Meep, on r2SCAN predicts that Y<sub>6</sub>Ga<sub>2</sub>O (P2<sub>1</sub>/c) has a wire-grid extinction ratio at 248 nm of 20.5 dB and a wire-grid transmittance at 248 nm of 43 %.
Meep, on r2SCAN+rVV10 with the gap of HSE06 gives CsRbMgCd<sub>2</sub>Te<sub>4</sub> (Ima2) a wire-grid extinction ratio at 248 nm of 52.1 dB and a wire-grid transmittance at 248 nm of 40 %.
Meep, on r2SCAN gives LiTi<sub>3</sub>O<sub>6</sub> (Cm) a wire-grid extinction ratio at 248 nm of 29.9 dB and a wire-grid transmittance at 248 nm of 46 %.
Meep, on r2SCAN+U with the gap of HSE06 gives Fe<sub>2</sub>O(SO<sub>4</sub>)<sub>2</sub> (Cmce) a wire-grid extinction ratio at 248 nm of 16.7 dB and a wire-grid transmittance at 248 nm of 56 %.